Calculated properties

Compound & Space group & Functional & Density of states at the Fermi level [per eV per atom] \\
\hline
TiPd$_9$Sb$_2$ & P4/mmm & r2SCAN & 0.60 \\